First-principles data

Within r2SCAN+rVV10, Ba6As2PTe [P21/c] is found to have a 3p orbital population per P atom (occupied states) of 5.0, a P 3p-band center vs. E<sub>F</sub> (occupied states) of -2.05 eV, a 5s orbital population per Te atom (occupied states) of 1.9, a Te 5s-band center vs. E<sub>F</sub> (occupied states) of -11.50 eV, a 5p orbital population per Te atom (occupied states) of 5.4 and a Te 5p-band center vs. E<sub>F</sub> (occupied states) of -3.38 eV.

Y<sub>3</sub>Ni<sub>2</sub>Ge<sub>4</sub> [C2/m] was studied in r2SCAN meta-GGA, where its Fermi-level density of states equals 0.38 per eV per atom.

Within r2SCAN meta-GGA, CaMgAgIn [F-43m] is found to have an optical absorption per unit volume of a small spherical particle in water between 400 and 700 nm of 24 μm²/μm³ and an optical absorption per unit volume of a small spherical particle in water between 700 and 1350 nm of 3.6 μm²/μm³.

Within r2SCAN meta-GGA, Sc<sub>4</sub>InN<sub>3</sub> [P6<sub>3</sub>/mmc] (remark: metallic, and in good metals electrons carry most of the heat) is found to have a K/G of 1.37, a speed of sound (longitudinal) of 7.57 km/s, a transverse wave speed c<sub>T</sub> of 4.61 km/s, a Debye sound velocity v<sub>D</sub> of 5.09 km/s, a θ<sub>D</sub> of 626 K and a minimal lattice thermal conductivity (k<sub>min</sub>) of 1.6 W/mK.

Within r2SCAN meta-GGA, CsHg [P-1] is found to have a 24 component of the elastic stiffness tensor in Voigt notation of 0.7 GPa, a 25 component of the elastic stiffness tensor in Voigt notation of 0.0 GPa, a 26 component of the elastic stiffness tensor in Voigt notation of -0.4 GPa, a 34 component of the elastic stiffness tensor in Voigt notation of 0.4 GPa, a 35 component of the elastic stiffness tensor in Voigt notation of -0.5 GPa and a 36 component of the elastic stiffness tensor in Voigt notation of -0.2 GPa.

Within rMS-RPBEl, ScHfAg [Pnma] is found to have a DOS near E<sub>F</sub> (about ±0.4 eV) of 1.026 states/eV per atom.

Within BEEF-vdW, HfZr2Cu [P4/mmm] is found to have a DOS near E<sub>F</sub> (about ±0.4 eV) of 0.922 states/eV per atom.

Within r2SCAN meta-GGA, InF<sub>3</sub> [Im-3] is found to have a m<sub>e</sub>* of 0.50 m0.